Ni2HfSi (Pnma)
functional: DFT (r2SCAN)
unit cell volume (16 atoms): 213.8 Å³
volume per atom: 13.36 Å³